crystal & symmetry & method & remark & cell volume V (hexagonal axes) [Å³] & number of atoms in the cell \\
\hline
NaRuF6 & #148 & PBEsol & doubtful: two programs disagree under PBEsol & 400.4 & 24 \\